When Cr on In's site in CdIn4As4Se (space group R3m) (site 3a at 0 0 0.4) is calculated with r2SCAN+rVV10 with HSE06 band edges, the transition level above valence band (+1/0) is 0.23 eV and the transition level below conduction band (+1/0) is 0.21 eV.
When V4CrGa (space group C2/m, no. 12) is calculated with r²SCAN, the log moment slope with log volume is 4.77 and the hydrostatic bulk modulus is 121 GPa.
When LaNiIn5 (space group P4/mmm, no. 123) is calculated with r²SCAN, the unscreened plasma energy of free electrons is 5.10 eV, the least unscreened plasma energy over polarisations is 4.41 eV, the lowest plasmon is 12.16 eV, the plasmonic quality −ε1/ε2 at 633 nm is 0.31, the sunlight absorbed by an opaque piece is 34 % and the daylight through a 10 nm film is 17 %.
When amorphous Ge29Te61Se10 is calculated with r2SCAN+rVV10 (remark: a learned potential made the glass), the density is 5.224 g/cm³, the Young's modulus is 19.477 GPa, the mean coordination is 2.650, the mean bond length is 2.637 Å and the formation energy is 0.026 eV/atom.
We ran r²SCAN on Cu3NbTe2S2 (space group Cmm2, no. 35) (remark: signs depend on the cell's orientation) and found that its electrons' part of the Pockels coefficient (r51) is -1.87 pm/V, its electrons' part of the Pockels coefficient (r33) is 1.83 pm/V, its electrons' part of the Pockels coefficient (r13) is -1.60 pm/V, its electrons' part of the Pockels coefficient (r23) is 0.52 pm/V and its electrons' part of the Pockels coefficient (r42) is 0.52 pm/V.
We ran r2SCAN+U on Mn4O7F (space group P2_1, no. 4) and found that its states at the Fermi level per eV per atom of its element (Mn 3d) is 0.076, its states at the Fermi level per eV per atom of its element (O 2p) is 0.030 and its states at the Fermi level per eV per atom of its element (F 2p) is 0.021.
When F-43m GaP(110) grown on F-43m TbNiSb(110) is calculated with r2SCAN+rVV10 with HSE06 band edges (remark: 4f levels left out), the valence offset (film less substrate) is -0.768 eV and the conduction offset (film less substrate) is 0.997 eV.
When CrTeCl (space group P3m1, no. 156) is calculated with r2SCAN+rVV10, the magnetic moment is 0.0 μB/atom.
When FrVBr3 (space group P63/mmc) is calculated with r2SCAN+U+rVV10 shifted to the HSE06 gap, the refractive index at long wavelengths is 1.85, the electronic permittivity is 3.43, the refractive index at 589 nm is 1.89, the birefringence at long wavelengths is 0.039, the birefringence at 589 nm is 0.045 and the Abbe number is 35.
When Si2Te3 (space group P-31m, no. 162) (+2.25% shear strain between [1-100] and [11-20]) is calculated with rev-vdW-DF2, the density of states within about 0.2 eV of the Fermi level is 0.353 states/eV per atom, the energy relative to the unstrained cell is 1.130 meV/atom and the shear stress is 0.547 GPa.
When ZrNiAgAl (space group P-3m1, no. 164) is calculated with PET-OMat-S (machine-learned potential), the bulk modulus is 122 GPa.
When Sb3AsS6 (space group P2_1/m, no. 11) is calculated with r2SCAN+rVV10, the bulk modulus is 26 GPa.
When RbMgInCl6 (space group P312, no. 149) (on the lattice of RbMgBiCl6) is calculated with r²SCAN, the lowest optical phonon at the zone centre (negative if imaginary) is 53.35 cm⁻¹, the mean electronic relative permittivity is 2.470, the long-wavelength refractive index (mean over directions) is 1.572 and the birefringence (extraordinary less ordinary index) is -0.088.
When YNi12B6 (space group R-3m) is calculated with r²SCAN, the unscreened plasma energy of free electrons is 3.34 eV, the least unscreened plasma energy over polarisations is 3.23 eV, the lowest plasmon is 13.59 eV, the plasmonic quality −ε1/ε2 at 633 nm is 0.32, the sunlight absorbed by an opaque piece is 40 % and the daylight through a 10 nm film is 30 %.
We ran r2SCAN+rVV10 on R-3m Ba3Nb2O8(01-12) covered by C2/m Gd3BiO3(100) and found that its work of separation is 1.24 J/m², its shortest distance across is 2.27 Å and its interface dipole is 1.18 eV.
When Co migration by the vacancy mechanism in D019 WCo3 (space group P63/mmc) (path: the easiest) is calculated with r2SCAN on a learned potential's paths, the migration barrier is 1.63 eV.